Calculated properties

| Compound | Space group | Functional | Bulk modulus [GPa] | expt. |
|---|---|---|---|---|
| tetragonal Pd2AuSn intermetallic | P4/mmm | PBEsol | 166 | - |
| pyrite-type rhodium disulphide | - | r²SCAN | 134 | - |
| tetragonal MgTiCuIn intermetallic | P4mm | PBEsol | 82 | - |
| triclinic C24H24CuN6O8S2 | P-1 | r²SCAN+rVV10 | 28 | - |
| orthorhombic SrGa2Al intermetallic | Pnma | PET-MAD-S 1.6 (machine-learned potential) | 51 | - |
| hexagonal Zr3Ti3Ge2Si | P-62m | r²SCAN | 139 | - |
| Cu6NiGeS8 | F-43m | r²SCAN | 86 | - |
| orthorhombic zinc scandium selenide ZnSc4Se3 | Cmmm | r²SCAN | 80 | - |
| tetragonal WRu3Al2 intermetallic | P4/mmm | HISS | 261 | - |
| 3C-carborundum | - | r²SCAN | 227 | bulk modulus 225 GPa (cubic) |
| CaZn4Ge2 | P2/m | r²SCAN | 72 | - |
| hcp Cd | P63/mmc | r²SCAN+D4 | 52 | bulk modulus 48 GPa (polycrystal) |